Calculated properties

MS0 gives MgHfRhGa in #216 (remark: doubtful: the k-mesh, or the interpolation on it, may be too coarse) a reflectance at 589 nm of 40.04 %, a real part of the complex refractive index at 589 nm of 3.165 and an imaginary part of the refractive index at 589 nm of 1.941.